At the WC level, AgCo3NbNi (space group R3m, #160) (remark: another spin order may be lower) shows a magnetic moment per formula unit of 2.69 μB.
According to r2SCAN meta-GGA, orthorhombic perovskite barium cerium oxide (space group Pnma, #62) has a total magnetic moment of 0.00 μB per formula unit.
At the HSE06 hybrid DFT level, O8SiTe2 (space group P-1, #2) shows a total spin moment of 0.00 μB/formula unit.
According to r2SCAN+U, MnO3Tc (space group R-3, #148) has a total magnetic moment per formula unit of 2.0 μB.
At the r2SCAN meta-GGA level, Ag3F8 (space group P21/c, #14) shows a total spin moment of 0.00 μB per formula unit.
At the HSE06 hybrid DFT level, hexagonal iron monogermanide shows a total magnetic moment per formula unit of 2.7 μB.
At the r2SCAN+rVV10 level, Be2Cl2LiP (space group P-3m1, #164) shows a magnetic moment of 0.00 μB per formula unit.
According to r2SCAN+rVV10, Be3P4Sb2 (space group P2221, #17) has a total spin moment per formula unit of 0.00 μB.
At the DFT-LDA level, AsNi10PV2 (space group I4/mmm, #139) (remark: another spin order may be lower) shows a magnetic moment of 1.34 μB per formula unit.
At the HSE12s level, Co2LaSb2 (space group Fmmm, #69) (remark: doubtful: it relaxed to a cell whose proportions differ from the given one's by over 8%; another spin order may be lower) shows a total magnetic moment of 4.03 μB per formula unit.
According to r2SCAN+rVV10, aluminium triiodide (space group Pnma, #62) has a total magnetic moment per formula unit of 0.00 μB.
At the r2SCAN+rVV10 level, InMo2O8Tl3 (space group P1, #1) shows a magnetic moment of 0.00 μB/formula unit.
At the r2SCAN meta-GGA level, GaLi4O6Sb (space group C2, #5) shows a total magnetization per formula unit of 0.00 μ_B.
At the r2SCAN+SOC level, Hf2Mn3Nb (space group R-3m, #166) (remark: another spin order may be lower) shows a total magnetic moment of 4.19 μB per formula unit.
At the DFT-LDA level, Co2Pd (space group P-3m1) shows a net magnetic moment of 3.64 μB/formula unit.
According to LDA (VWN), vanadium(IV) sulfide (space group R-3m, #166) has a total magnetic moment per formula unit of 0.03 μB.
According to r2SCAN meta-GGA, AlIrTi2 (space group F-43m, #216) has a total spin moment per formula unit of 2.0 μB.
At the r2SCAN meta-GGA level, iridium(IV) selenide (space group Pnma, #62) shows a magnetic moment of 0.00 μB per formula unit.
According to optB86b-vdW, Ca4Se3 (space group R-3m, #166) has a net magnetic moment of 0.00 μB/formula unit.
According to HSE06 hybrid DFT, phosphoryl nitride (space group Cc, #9) has a net moment per formula unit of 0.00 μB.
At the HSE06 hybrid DFT level, CrPt4Zn (space group P4/mmm, #123) (remark: not the ground state) shows a magnetic moment of 3.24 μB per formula unit.
According to r2SCAN+U, BaFe2La2O7 (space group P42/mnm, #136) has a total magnetic moment of 0.00 μB per formula unit.
According to r2SCAN meta-GGA, AsGdHgO (space group P4/nmm, #129) (remark: another spin order may be lower) has a net magnetic moment of 7.0 μB/formula unit.
At the r2SCAN meta-GGA level, BiCs2Cu (space group Cmcm, #63) shows a net moment per formula unit of 0.00 μB.